DFT results

La3NiAu3 in Imm2 by r2SCAN -> unit cell volume (Z = 2) 355.5 Å³
RuSi2 in #225 by MACE-MPA-0 (machine-learned potential) -> unit cell volume 183.3 Å³, number of atoms in the cell 12, volume per atom 15.28 Å³
LuHfC2 in #166 by r2SCAN -> cell volume V (hexagonal axes, 12 atoms) 160.8 Å³
Mg5CoO6 in C2/m by r2SCAN+U -> unit cell volume 224.6 Å³, number of atoms in the cell 24